Computed values

Crystal, Space group, Method, Result
K₂MgCdSb₂, "P4̄m2, No. 115", PBEsol, unit-cell volume (6 atoms) 186.6 Å³
beta-cobalt(III) oxyhydroxide, -, PBEsol, "unit-cell volume (hexagonal axes, Z = 3) 90.36 Å³; volume per atom 7.530 Å³"
Ca₆Bi₃IBr₂, "C2/m, No. 12", HSE06, unit-cell volume (Z = 2) 826.6 Å³
1T-titanium(IV) selenide, -, LDA, unit-cell volume (Z = 1) 60.30 Å³